Formula; Space group; Theory; RPA formation energy minus that of the density functional [eV/atom]
ZrV6P4; P-6m2, no. 187; derived from r²SCAN and from the RPA on formation and cohesion (on r²SCAN's orbitals); 0.076